Simulation summary

According to DFT-PBEsol, orthorhombic FePtNi₂ (space group F222) (remark: another spin order may be lower) has a net magnetisation of 4.40 μB per formula unit.

According to DFT (r2SCAN), monoclinic LaCoIr₃B₄ (space group P2) has a net magnetisation of 0.00 μB per formula unit.

At the DFT (r2SCAN) level, orthorhombic La₂AgAu₂Al₅ (space group Ibam) shows a net magnetisation of 0.00 μB per formula unit.

At the DFT-PBE level, tetragonal Li₂YAu₄ (space group I4/mmm) shows a net magnetisation of 0.00 μB per formula unit.

According to hybrid DFT (HSE06), MgSi12C12 (space group P3m1) has a net magnetisation of 0.00 μB per formula unit.

According to DFT-PBE, cubic VTiSi (space group F4̄3m) (remark: another spin order may be lower) has a net magnetisation of 3.32 μB per formula unit.

At the r2SCAN+D4 level, tetragonal CI₄ (space group I4̄2m) shows a net magnetisation of 0.00 μB per formula unit.

At the DFT (r2SCAN) level, NaGeIrO4 (space group P4122) shows a net magnetisation of 0.00 μB per formula unit.

At the DFT (r2SCAN) level, trigonal BaCd(SeO₄)₂ (space group P321) shows a net magnetisation of 0.00 μB per formula unit.

At the DFT-PBEsol level, monoclinic Hf₂VN₃ (space group P2₁/m) (remark: another spin order may be lower) shows a net magnetisation of 0.96 μB per formula unit.

At the r2SCAN+rVV10 level, cubic Ti₄Zn₂N (space group Fd3̄m) shows a net magnetisation of 0.00 μB per formula unit.

According to HSE03, tetragonal Co₂Ag₂Ni (space group I4mm) (remark: another spin order may be lower) has a net magnetisation of 4.65 μB per formula unit.

At the DFT-PBEsol level, monoclinic PdAg₁₀Sb (space group C2/m) shows a net magnetisation of 0.00 μB per formula unit.

According to DFT (r2SCAN), WC-type NbN (space group P6̄m2) has a net magnetisation of 0.00 μB per formula unit.

According to r2SCAN+U, Cu3Mo2O8(OH)2 (space group P-1) (remark: the magnetic order is undecided) has a net magnetisation of 3.00 μB per formula unit.

At the DFT-PBEsol level, orthorhombic LaIrIn₂ (space group Cmcm) shows a net magnetisation of 0.00 μB per formula unit.

According to DFT (r2SCAN), rhombohedral LaYS₂ (space group R3̄m) has a net magnetisation of 0.00 μB per formula unit.

According to DFT-PBEsol, Cu3AlNi2O6 (space group C2/m) (remark: doubtful: it relaxed to a cell whose proportions differ from the given one's by over 8%; another spin order may be lower) has a net magnetisation of 2.00 μB per formula unit.

According to DFT (r2SCAN), tetragonal Sr₂Cu₃O₄Cl₂ (space group I4/mmm) has a net magnetisation of 1.00 μB per formula unit.

According to DFT (r2SCAN), rhombohedral Hf₃Zr₂Hg₂C₂N₂ (space group R3̄m) has a net magnetisation of 0.00 μB per formula unit.

According to r2SCAN+rVV10, thortveitite-type In₂Ge₂O₇ (space group C2/m) has a net magnetisation of 0.00 μB per formula unit.

At the DFT (r2SCAN) level, D019 LaAl₃ shows a net magnetisation of 0.00 μB per formula unit.

According to PBEsol+SOC, rhombohedral NiY₂SiO₆ (space group R3̄) (remark: another spin order may be lower) has a net magnetisation of 2.00 μB per formula unit.

According to DFT-PBEsol, rhombohedral Mg₂HfTiN₄ (space group R3̄m) has a net magnetisation of 0.00 μB per formula unit.